DFT results

cubic Sr4P2Se (space group Fd-3m, cubic), evaluated at temperature T = 300 K
functional: r2SCAN+rVV10
cubic forces at classical thermal displacements percent of harmonic: 20
four phonon percent of heat carrying phonons scattering: 5
tunnelling percent of conductivity: 6

monoclinic Co5Sr6O15 (space group C2, monoclinic), evaluated at temperature T = 600 K
functional: r2SCAN+U
cubic forces at classical thermal displacements percent of harmonic: 22
four phonon percent of heat carrying phonons scattering: 20
tunnelling percent of conductivity: 46